Computed values

Formula, Space group, Theory, Result
Zn4CuRh3, I4/mmm, r2SCAN, modulus of rigidity 73 GPa; elastic modulus 192 GPa
Au2MgCa3, Immm, r2SCAN, modulus of rigidity 17.3 GPa; elastic modulus 45.8 GPa; Poisson's ratio ν 0.32; D_calc 5.65 g/cm^3; B 43.2 GPa; universal anisotropy index A^U 0.98
Al6GaCuLa2, P4mm, r2SCAN, modulus of rigidity 52.8 GPa; elastic modulus 130 GPa; Poisson's ratio ν 0.23; D_calc 4.73 g/cm^3; B 80.5 GPa; universal anisotropy index A^U 0.19
Tl2Fe(SO4)2·6H2O, P21/c, r2SCAN+U, modulus of rigidity 8.7 GPa; elastic modulus 23.6 GPa; Poisson's ratio ν 0.36; D_calc 3.72 g/cm^3; B 26.9 GPa; universal anisotropy index A^U 0.87